triclinic ZnF₆ (P1̄) by r²SCAN+rVV10 -> 11 component of the elastic stiffness tensor in Voigt notation 109 GPa, 12 component of the elastic stiffness tensor in Voigt notation 12.8 GPa, 13 component of the elastic stiffness tensor in Voigt notation 21.5 GPa, 22 component of the elastic stiffness tensor in Voigt notation 25.9 GPa, 23 component of the elastic stiffness tensor in Voigt notation 9.1 GPa, 33 component of the elastic stiffness tensor in Voigt notation 57.6 GPa
Er2Cu(SO4)2(TeO3)2 (P-1) by r2SCAN -> 11 component of the elastic stiffness tensor in Voigt notation 137 GPa, 12 component of the elastic stiffness tensor in Voigt notation 26.8 GPa, 13 component of the elastic stiffness tensor in Voigt notation 42.7 GPa, 22 component of the elastic stiffness tensor in Voigt notation 114 GPa, 23 component of the elastic stiffness tensor in Voigt notation 42.5 GPa, 33 component of the elastic stiffness tensor in Voigt notation 92.6 GPa
triclinic C₁₄H₃₀N₄O₁₀ (P1̄) by r²SCAN+rVV10 -> 45 component of the elastic stiffness tensor in Voigt notation 2.1 GPa, 46 component of the elastic stiffness tensor in Voigt notation 0.5 GPa, 56 component of the elastic stiffness tensor in Voigt notation 2.4 GPa
orthorhombic AgCu₃Ca₄ (Pmm2) by r2SCAN -> 11 component of the elastic stiffness tensor in Voigt notation 53.8 GPa, 12 component of the elastic stiffness tensor in Voigt notation 31.7 GPa, 13 component of the elastic stiffness tensor in Voigt notation 28.5 GPa, 22 component of the elastic stiffness tensor in Voigt notation 66.9 GPa, 23 component of the elastic stiffness tensor in Voigt notation 30.7 GPa, 33 component of the elastic stiffness tensor in Voigt notation 57.7 GPa